Ca3PdGe3 (Cmcm) by r2SCAN+rVV10 => atomic volume 22.2 Å³/atom